ScK2RbCl6 [No. 148] / HSE06 / calculated energy band gap: 5.82 eV
Sc2S3 [C2/m] / PET-OMAD-S (machine-learned potential) (remark: without LO-TO splitting) / highest optical phonon frequency at Γ: 350 cm-1
Ta9Co2S6 [No. 189], dilute Hf dopant / r²SCAN (remark: it replaces Ta) / solution enthalpy at the solid solubility limit: 0.49 eV / misfit volume ΔV: 3.8 Å³ per solute atom
CrBaSi4O10 [No. 130] / HSE06 / clamped-ion dielectric permittivity ε(∞): 2.57 / index of refraction (n): 1.60 / birefringence: 0.009 / reflectivity below the band gap: 0.054 / electronic polarizability α_e: 18.9 Å³ per formula unit
AgNa2RbF8 [No. 2] / r²SCAN / formation energy per atom: -1.94 eV atom⁻¹
In3BiTe2 [No. 139] / r2SCAN+rVV10 / CIE L*: 80 / CIE 1976 a* coordinate: 4 / CIELAB b*: -3 / CIELAB chroma: 5
AlBa3N3 [No. 176] / r2SCAN, harmonic / lowest Γ-point optical phonon frequency (r2SCAN, negative if imaginary): 61 cm-1 / maximum Γ-point phonon frequency ω_max (r²SCAN, no non-analytic term correction): 699 cm-1 / lowest phonon frequency at cell-doubling wave vectors from r2SCAN (negative values denote imaginary modes): 31 cm-1 / r2SCAN imaginary soft-mode frequency (most negative value, 0 if none): 0 cm-1 / highest r2SCAN phonon frequency: 730 cm-1 / first moment of the normalized r2SCAN phonon density of states: 253 cm-1
Ca3N2 [C2/m] / HSE06 / calculated energy band gap: 1.14 eV [experiment: Ca3N2 (α, anti-bixbyite, Ia-3): band gap 1.55 eV]
ZrAt2 [P63/mmc], temperature: 300 / r2SCAN+D4 / lattice thermal conductivity κ_L in the c direction at 300 K from the phonon BTE with the r2SCAN functional: 0.77 W m-1 K-1
AuAsO4 [C2/c], O vacancy, site 8f at 0.18 0.09 0.78 / r2SCAN with HSE06 band edges (remark: further charges may be stable) / acceptor ionization energy (0/−): 3.12 eV / acceptor level (0/−) below E_c: 0.60 eV
TlAsS2O8 [R-3] / r²SCAN / number of electrons in occupied 6s states per Tl atom: 2.0 / thallium 6s band centre (filled states only, valence band top at zero): -2.44 eV / number of electrons in occupied 6p states per Tl atom: 0.4 / thallium 6p band centre (filled states only, valence band top at zero): -4.01 eV / number of electrons in occupied 4s states per As atom: 1.8 / arsenic 4s band centre (filled states only, valence band top at zero): -8.10 eV
Ag2CuSe2O6 [No. 12] / HSE06 / highest Cu on-site moment magnitude within atom-centered spheres: 0.73 μ_B
Li7NpS6 [R3] / r²SCAN / valence band effective density of states N_v at 300 K: 5.7e+20 cm⁻³ / spacing between the uppermost valence band and the next one of like spin: 0.04 eV / magnitude of the VBM offset between spin channels: 0.51 eV
Sr2P2TeO9 [No. 2] / r²SCAN / Sr RMS displacement per axis at 0 K: 0.043 Å / P RMS displacement per axis at 0 K: 0.042 Å / Te RMS displacement per axis at 0 K: 0.033 Å / O RMS displacement per axis at 0 K: 0.061 Å
Rb3CdSn4 [Pmmn] / r²SCAN / number of electrons in occupied 5p states per Sn atom: 3.0 / occupied Sn 5p band center relative to the Fermi level: -2.58 eV
ZrSrSi2O7 [No. 14] / r²SCAN / shortest Si–O bond length: 1.61 Å / shortest Zr–O bond length: 2.00 Å / shortest Sr–O bond length: 2.55 Å
tetragonal scheelite BiVO4 [I41/a], -2% biaxial strain in the (001) plane / DD-r2SCANH / calculated min. direct gap: 3.571 eV
V2PuPaO8 [No. 1] / r²SCAN / shortest V–O bond length: 1.83 Å / shortest Pa–O bond length: 2.17 Å / shortest Pu–O bond length: 2.25 Å
zinc telluride, Cl–vacancy defect pair (Cl_Te–V_Te) / HSE06 (remark: the host may rearrange around Cl_Te–v_Te(-1); the host may rearrange around Cl_Te(-1); v_Te can rearrange into a lower defect) / binding energy of the complex (energy cost of separating the pair) for (Cl_Te–V_Te)^- from Cl_Te^- + V_Te^0: 1.27 eV
AgK2P [No. 63] / r2SCAN + SOC (remark: The undoped crystal's own electrons and holes change the coefficient by 10 μV/K or more up to 10¹⁸ per cm³ at 900 K, and the second set's often at heavier doping and lower temperature too. Those values hang on the gap, and on giving electrons and holes the same relaxation time. r2SCAN usually makes a gap too narrow. HSE06 gives these bands a gap of 1.83 eV) / intrinsic thermopower at 900 K with a scattering rate proportional to the density of states: -811 μV/K
Pt5CaSi3 [No. 63] / r²SCAN / D(E_F): 0.32 per eV per atom
ScPdGa2 [Cmcm] / r²SCAN / calculated energy band gap: 0.00 eV
YNbRh2Sb2 [Pmn21], electrons / HSE06 + SOC / peak τ-scaled power factor σS²/τ at 300 K under the constraint abs(S) ≥ 100 μV K⁻¹: 6.4 ×10¹⁰ W/(m K² s)
GaRuY2C [No. 123] / r²SCAN / D(E_F): 0.54 per eV per atom
Pd4Co2As3 [No. 38] / r²SCAN / number of electrons in occupied 3d states per Co atom: 8.0 / occupied Co 3d band center relative to the Fermi level: -1.74 eV / number of electrons in occupied 4d states per Pd atom: 9.2 / occupied Pd 4d band center relative to the Fermi level: -3.55 eV / number of electrons in occupied 4s states per As atom: 1.6 / occupied As 4s band center relative to the Fermi level: -12.58 eV
AlNi2Zr2Sb [No. 122] / r²SCAN / powder d_eff: 340 pm/V / maximum SHG coefficient d for parallel pump and harmonic polarizations: 465 pm/V / Miller δ: 0.048 pm/V
CsPdI2Br6 [C2] / r2SCAN+rVV10 / unsigned quadrupole coupling constant (QCC) of I: 2713 MHz / I NQR frequency ν_NQR (highest line): 814 MHz
AlPd6Se2 [No. 107] / r²SCAN / RMS Fermi speed: 0.36 ×10⁶ m/s / ħω_ln: 8.9 meV / coupling-weighted RMS phonon energy: 12 meV / EPC constant λ × second moment of the phonon energy ⟨ω²⟩: 72 meV² / energy below which phonons contribute 50% of the EPC constant λ: 8.2 meV / ħω_max: 34 meV
NiLaCa [No. 107] / MACE-MPA-0 (machine-learned potential) / single-crystal elastic constant C44: 9.06 GPa / Poisson's ratio ν_H in the Hill approximation: 0.302 / speed of sound (longitudinal, polycrystalline): 3.219 km/s / polycrystalline transverse sound velocity: 1.713 km/s / Debye temperature derived from elastic moduli: 186.3 K
MoS8 [P-1] / r2SCAN+D4 / calculated energy band gap: 1.11 eV
YCdRbBr5Cl [No. 1], uniaxially strained by +2% along [001], zero transverse strain / PBEsol / lowest optical phonon frequency at Γ (imaginary shown as negative): 30.59 cm-1 / average high-frequency dielectric constant: 3.068 / polarization-averaged long-wavelength refractive index: 1.752
SrRhZn4 [Pmma] / r²SCAN / imaginary part of the interband dielectric function at 3 eV: 8.9 / imaginary part of the interband dielectric function at 5 eV: 4.9